Computed values

[DFT (PBEsol)] Be2Ge2P3Bi (#5): E_form = -0.08 eV atom⁻¹
[r2SCAN+rVV10] FrK2Cu3P2 (R-3m): E_form = -0.40 eV atom⁻¹
[r2SCAN meta-GGA] Ag3Mg2RuO6 (C2/m): energy above the ground-state hull = 24 meV per atom, E_coh = 4.30 eV atom⁻¹, crystallographic density D_x = 6.74 g/cm³
[HSE06 hybrid DFT] YIn3S6 (#11), indium interstitial (In_i) (remark: further charges may be stable): charge-state transition level (0/+) referenced to the VBM = 1.98 eV, charge-state transition level (0/+) under the CBM = 0.00 eV